Computed values

AlMg<sub>2</sub>CuSe<sub>4</sub> (space group I-42m, no. 121), N dopant on a Se site (N<sub>Se</sub>); DD-RSH-CAM (remark: further charges may be stable); E(0/-) - E<sub>VBM</sub> 1.92 eV; E<sub>CBM</sub> - E(0/-) 1.77 eV
WN2 (space group Fd-3m); DFT-r2SCAN; d<sub>NN</sub>(W–N) 1.84 Å
anti-CdI2-type dititanium oxide, +1% strain along [0001], no Poisson relaxation; DFT-r2SCAN; average nearest-neighbor distance 2.154 Å; minimum first-shell distance around O 2.154 Å; largest O–ligand distance in the first coordination shell 2.154 Å
Rb4P2O7 (space group P63/mmc); DFT-r2SCAN; conduction-band effective mass 0.57 mₑ
IrScCl<sub>6</sub> (space group C2, no. 5); r2SCAN+rVV10; energy above the hull (EAH) 18 meV atom⁻¹; crystal binding energy relative to isolated atoms 4.08 eV atom⁻¹; calculated density 4.01 g/cm³; ΔH<sub>f</sub> (incl. SOC) -1.628 eV atom⁻¹
rock-salt lanthanum bismuthide; r2SCAN+rVV10; calculated band-gap energy 0.00 eV [expt.: band gap = 0 eV (NaCl type, a metal, no gap)]
AgYNa<sub>2</sub>I<sub>5</sub>Br (space group P1, no. 1); PET-OMat-S (machine-learned potential); lowest optical-branch frequency at the BZ center (negative for an imaginary mode) 23.92 cm-1
ordered Ir<sub>3</sub>Sn<sub>0.5</sub>Ge<sub>0.5</sub> (space group P4/nbm, no. 125); DFT-PBEsol; ΔH<sub>f</sub> -0.01 eV atom⁻¹
Si<sub>31</sub>Ti<sub>19</sub>Zr<sub>50</sub> glass; DFT-r2SCAN (remark: a learned potential made the glass); mass density (ρ) 5.52 g/cm³
Li2AgYBr6 (space group C2); r2SCAN+rVV10; mean atomic volume 26.5 Å³ per atom
Ga<sub>2</sub>GeTe (space group I-42d, no. 122), temperature: 900, carriers: electrons, doping: 19; AMSET, without screening, in r2SCAN with spin-orbit coupling; n-type Seebeck coefficient S (10¹⁹ cm⁻³, 900 K, AMSET) -273 μV K⁻¹
Fe<sub>2</sub>VP<sub>3</sub>O<sub>12</sub> (space group C2/c, no. 15); r2SCAN+U (remark: without LO-TO splitting); ω<sub>max</sub>(Γ) 1209 cm-1
chalcopyrite BeGeAs<sub>2</sub>; r2SCAN with the gap of HSE06, with independent particles; maximum principal index of refraction at λ = 1550 nm 3.33
TmAgTe2 (space group P-421m); r2SCAN and r2SCAN+rVV10 (remark: signs depend on the cell's orientation); r41 (ionic) 1.02 pm/V; r63 (ionic) 0.07 pm/V
spinel CdY<sub>2</sub>Se<sub>4</sub> (space group Fd-3m, no. 227); r2SCAN+rVV10 shifted to the HSE06 gap; refractive index n (λ → ∞) 2.50; electronic part of the relative permittivity (ε<sub>el</sub>) 6.25; real refractive index (589 nm) 2.68; photon energy hν at the 1 per micron onset of direct absorption 1.66 eV; calculated blueshift of the absorption onset from the bandgap 0.18 eV; photon energy hν at the 10 per micron onset of direct absorption 3.37 eV
scheelite calcium tungstate; PET-OMATPES (a learned potential that was trained on r2SCAN), at its own relaxed structure and not DFT's; ΔH<sub>f</sub> -2.82 eV atom⁻¹ [expt.: formation enthalpy = -387 kcal/mol (298 K)]
In<sub>0.25</sub>Ga<sub>0.75</sub>As<sub>0.25</sub>Sb<sub>0.75</sub>/In<sub>0.0625</sub>Ga<sub>0.9375</sub>As<sub>0.375</sub>Sb<sub>0.625</sub> interface, coherently strained to (001)-oriented GaSb; HSE06+SOC; conduction band offset of the second layer with respect to the first layer -0.0603 eV; valence band offset of the first layer with respect to the second layer 0.00163 eV; calculated E<sub>g</sub>(first layer) 0.323 eV; calculated E<sub>g</sub>(second layer) 0.264 eV
SnCrSrAs<sub>2</sub> (space group R-3m, no. 166); DFT-r2SCAN; calculated density 5.29 g/cm³; E<sub>compound</sub> − E<sub>competing</sub> phases 43 meV atom⁻¹; crystal binding energy relative to isolated atoms 3.51 eV atom⁻¹; total density of states (TDOS) at E<sub>F</sub> 0.16 per eV per atom
Al<sub>7</sub>Sr<sub>6</sub>O<sub>16</sub>F (space group I-42d, no. 122), vacancy on the F sublattice (V<sub>F</sub>); r2SCAN with HSE06 band edges (remark: further charges may be stable); E(+/0) - E<sub>VBM</sub> 5.17 eV; E<sub>CBM</sub> - E(+/0) 0.09 eV
rhombohedral BiAlO3 (space group R3c); G0W0@r2SCAN (with r2SCAN's spin-orbit coupling added); calculated smallest direct gap from G0W0 with spin-orbit coupling 3.99 eV; calculated G0W0+SOC direct–fundamental gap difference 0.06 eV
ZrSi<sub>3</sub>S<sub>8</sub> (space group C2/m, no. 12); DFT (LDA) (remark: doubtful: it includes the strain energy of another functional's geometry); energy relative to the P-3m1 ordering 0.918 meV atom⁻¹
ordered Sr<sub>1.5</sub>Ca<sub>3.5</sub>Au<sub>2</sub> (space group C2/m, no. 12); DFT-r2SCAN; ρλ along the worst axis 41.3 ×10⁻¹⁶ Ω m²
Sn<sub>8</sub>AuLa<sub>2</sub> (space group P4/mmm, no. 123); DFT-r2SCAN; average Bader volume of La 23.3 Å3; average Bader volume of Au 25.0 Å3; average Bader volume of Sn 28.7 Å3
InCsH (space group R-3m, no. 166); r2SCAN+rVV10; d<sub>NN</sub>(In–H) 1.91 Å; d<sub>NN</sub>(Cs–H) 3.04 Å
indium phosphide (InP), V<sub>P</sub>-mediated As<sub>P</sub> diffusion, 1- charge state; DFT-HSE06; migration barrier for 3D percolation 2.18 eV; highest transition-state energy among solute hops 1.97 eV
chalcopyrite In<sub>0.5</sub>Ga<sub>0.5</sub>P; DFT-r2SCAN; zz component of the In electric-field-gradient tensor in its principal axis system 1.97 ×10²¹ V/m²; indium electric field gradient (EFG) asymmetry parameter 0.00; In quadrupolar coupling constant C<sub>Q</sub> (absolute value) 36.7 MHz; In NQR frequency ν<sub>NQR</sub> (highest line) 6.12 MHz; zz component of the Ga electric-field-gradient tensor in its principal axis system -0.65 ×10²¹ V/m²; gallium electric field gradient (EFG) asymmetry parameter 0.00
Hf<sub>3</sub>O<sub>3</sub>N<sub>2</sub> (space group Cmcm, no. 63), Cl dopant on an O site (Cl<sub>O</sub>), 8f site at (0, 0.04, 0.12); r2SCAN with HSE06 band edges; luminescence band width at 300 K for capture of a hole by the defect with charge 0 0.60 eV
Ag2MgSiS4 (space group Pmn21), on the lattice of Ag2CdSiS4; DFT-HSE06; calculated minimum vertical band gap 2.761 eV
Y2Co2In (space group C2/c); DFT-r2SCAN; net spin moment 0.27 μ_B/atom
La<sub>3</sub>P<sub>2</sub>Se (space group Immm, no. 71); DFT-PBEsol; compression modulus 79 GPa
Zn<sub>3</sub>Pd<sub>4</sub>CaSr<sub>2</sub> (space group P-4m2, no. 115); DFT-r2SCAN; free-carrier plasma frequency 3.79 eV; root-mean-square Fermi velocity 5.13 ×10⁵ m/s; figure of merit ρ<sub>0λ</sub> 21.2 ×10⁻¹⁶ Ω m²; ω<sub>p</sub>,min 3.67 eV; highest plasma frequency ω<sub>p</sub> in any direction 4.01 eV; product of resistivity and electron mean free path along the most favourable axis 17.9 ×10⁻¹⁶ Ω m²
AlCu<sub>11</sub> (space group P-62m, no. 189); DFT-PBEsol; compression modulus 162 GPa